| Crystal | Space group | Theory | Result |
|---|---|---|---|
| BeZn5S6 | P3m1 | PET-MAD-S 1.6 (machine-learned potential) | volume of the conventional unit cell (12 atoms) 225.1 Å³ |
| Ti2WAl | P4/mmm | r2SCAN | volume of the conventional unit cell (Z = 1) 64.49 Å³ |
| ZrSiCSn | P3m1 | PBE | volume of the conventional unit cell 140.6 Å³; number of atoms in the cell 8 |
| ZrTeH2 | R-3m | r²SCAN+rVV10 | volume of the conventional unit cell (hexagonal axes) 358.4 Å³; number of atoms in the cell 24; volume per atom 14.93 Å³ |
| CrRhO3 | R3c | r²SCAN+rVV10 | volume of the conventional unit cell (hexagonal axes, Z = 6) 301.5 Å³ |
| FrLuTe2 | P63/mmc | HISS | volume of the conventional unit cell 312.1 Å³; number of atoms in the cell 8 |
| LiCu(SO4)(OH) | P21/m | r²SCAN+U | volume of the conventional unit cell (Z = 2) 199.8 Å³; volume per atom 11.10 Å³ |
| In2AlN3 | Cmc21 | r2SCAN | volume of the conventional unit cell 326.2 Å³; number of atoms in the cell 24 |
| AgNbO3 | C2/m | r²SCAN+rVV10 | volume of the conventional unit cell (Z = 8) 553.2 Å³; volume per atom 13.83 Å³ |
| Pt3Cu5 | I-4m2 | BEEF-vdW | volume of the conventional unit cell (16 atoms) 220.2 Å³ |
| ordered NiS0.5Se0.5 | R-3m | MACE-MPA-0 (machine-learned potential) | volume of the conventional unit cell (hexagonal axes) 171.0 Å³; number of atoms in the cell 12 |
| InCrBr7 | P-1 | r²SCAN+U+rVV10 | volume of the conventional unit cell (Z = 8) 2130 Å³; volume per atom 29.59 Å³ |
| Mn3VO3F3 | R3 | r²SCAN+rVV10 | volume of the conventional unit cell (hexagonal axes, 30 atoms) 349.5 Å³ |
| Na2HgBr2I2 | P1 | r2SCAN | volume of the conventional unit cell (7 atoms) 279.2 Å³ |
| AuScGa2 | Fm-3m | MACE-MPA-0 (machine-learned potential) | volume of the conventional unit cell 290.5 Å³; number of atoms in the cell 16; volume per atom 18.16 Å³ |
| Sr2Ni2Si5Ge | Amm2 | optB88-vdW | volume of the conventional unit cell 357.1 Å³; number of formula units Z 2 |
| BaLa5O8 | I-4 | r2SCAN | volume of the conventional unit cell 444.6 Å³; number of atoms in the cell 28 |
| SbAsNb2O8 | P1 | r2SCAN | volume of the conventional unit cell 161.7 Å³; number of atoms in the cell 12 |
| Zr4VC4 | I4/m | PBEsol | volume of the conventional unit cell (18 atoms) 238.3 Å³ |
| L12 YPt3 | - | PBEsol | volume of the conventional unit cell 67.00 Å³; number of atoms in the cell 4 |
| ordered Ba0.5Sr0.5HfO3 | P4/mmm | PET-MAD-S 1.6 (machine-learned potential) | volume of the conventional unit cell 142.5 Å³; number of atoms in the cell 10 |
| HfSi4C5 | I-4m2 | GFN1-xTB (tight binding) | volume of the conventional unit cell 244.9 Å³; number of formula units Z 2 |
| Mg2HfO4 | C2/m | PBEsol | volume of the conventional unit cell (Z = 2) 177.2 Å³ |
| TaSSe | P-6m2 | PBE+D3(BJ) | volume of the conventional unit cell 236.2 Å³; number of atoms in the cell 12 |